Calculated properties

EAM (force field) gives fcc platinum a cell volume (4 atoms) of 60.24 Å³.

PBEsol gives caesium selenide (Cs2Se) (Fm-3m) a unit cell volume (12 atoms) of 567.7 Å³.

r2SCAN predicts that V8Pt (I4/mmm) has a conventional cell volume of 241.0 Å³, a number of atoms in the cell of 18 and a volume per atom of 13.39 Å³.

r2SCAN+U+rVV10 gives AuVCl6 (P2_1/c) a unit cell volume (Z = 4) of 804.8 Å³ and a volume per atom of 25.15 Å³.

r2SCAN+U gives FeSeO4·H2O (C2/c) a volume of the unit cell (Z = 4) of 397.1 Å³.

r2SCAN+U gives VTcCl6 (P31m) a unit-cell volume of 208.0 Å³ and a number of atoms in the cell of 8.

r2SCAN+rVV10 gives VCrP (P-31m) a cell volume of 252.4 Å³ and a number of atoms in the cell of 18.

PBE predicts that InGaS2 (I222) has a unit cell volume of 384.0 Å³ and a number of formula units Z of 4.